Computed values

Zr3Hf2Sb4 in P63/mcm / DFT (r2SCAN) / density: 9.37 g/cm3 / energy of cohesion: 5.12 eV per atom / Fermi-level density of states: 0.64 per eV per atom
W4CsS8 in P-1 / DFT (r2SCAN) / density: 5.71 g/cm3 / decomposition energy (negative if stable): 28 meV/atom / energy of cohesion: 5.25 eV per atom / Fermi-level density of states: 0.11 per eV per atom
NaMgCN5 in P21/m / DFT (r2SCAN) / density: 2.23 g/cm3 / decomposition energy (negative if stable): 51 meV/atom / energy of cohesion: 4.71 eV per atom
HfNa2Cl6 in P21/c / r2SCAN+rVV10 / density: 3.33 g/cm3 / decomposition energy (negative if stable): -38 meV/atom / energy of cohesion: 4.07 eV per atom
Sr2Sn(Se4)(OH)6·6H2O in P-1 / r2SCAN+rVV10 / density: 3.33 g/cm3 / decomposition energy (negative if stable): -6 meV/atom / energy of cohesion: 3.83 eV per atom
Ag3Gd in Pm-3m / DFT (r2SCAN) / density: 9.38 g/cm3 / energy of cohesion: 3.17 eV per atom / Fermi-level density of states: 0.57 per eV per atom
Mg3CuO4 in Pm-3m / DFT (r2SCAN) / density: 4.50 g/cm3 / energy of cohesion: 4.94 eV per atom / Fermi-level density of states: 0.153 per eV per atom
Zr2BI in P63/mmc, nonmagnetic calculation / DFT (r2SCAN) / density: 6.63 g/cm3 / energy of cohesion: 5.45 eV per atom / Fermi-level density of states: 0.255 per eV per atom